DFT results

Within PBEsol, Pd3Pb2S2 [#166] is found to have an intrinsic resistivity at 300 K of 88.1 uOhm cm.
Within r2SCAN, NbTaMo2 [Cmmm] is found to have a DOS within ~0.2 eV of EF of 0.662 states/eV per atom, an arithmetic mean of the Voigt and Reuss shear moduli of 71.93 GPa, a modulus of elasticity (Hill average) of 195.3 GPa, a Drude ħω_p (rms average over x, y and z) of 7.582 eV, a product of resistivity and electron mean free path, averaged over directions of 7.005 10⁻¹⁶ Ω m² and a VRH Poisson's ratio of 0.358.